DFT results

We ran r2SCAN+U on trigonal FrFe(SO₄)₂ (space group No. 147) and found that its cell volume (Z = 1) is 190.2 Å³.

We ran hybrid DFT (HSE06) on tetragonal Ga₂GeSe (space group No. 122) and found that its cell volume is 384.1 Å³ and its number of atoms in the cell is 16.

We ran EAM (force field) on orthorhombic FeCo₂Pd (space group No. 47) and found that its cell volume is 49.16 Å³, its number of atoms in the cell is 4 and its volume per atom is 12.29 Å³.

When monoclinic Li₂OsRuF₁₂ (space group No. 5) is calculated with DFT (PBEsol), the cell volume is 380.2 Å³ and the number of atoms in the cell is 32.

We ran PET-OMAD-S (machine-learned potential) on orthorhombic Ga₂In₃AlN₆ (space group No. 38) and found that its cell volume (Z = 2) is 263.1 Å³.

When Bi2TeSe (space group R-3m) is calculated with optB88-vdW, the cell volume (hexagonal axes) is 388.2 Å³ and the number of atoms in the cell is 12.

When monoclinic C₁₀H₁₀Br₄N₂Pt (space group No. 12) is calculated with rVV10, the cell volume is 684.0 Å³ and the number of formula units Z is 2.

We ran DFT (PBEsol) on tetragonal SiGe₄C₃ (space group No. 121) and found that its cell volume is 223.7 Å³ and its number of atoms in the cell is 16.